DFT results

Within HSE06, BaSrZnSb2 [Cmc2_1, orthorhombic] is found to have a cell volume V (20 atoms) of 682.7 Å³.

La2ZnTi3O10 [I-4m2] was studied in HSE06, where its unit-cell volume (Z = 2) equals 392.6 Å³.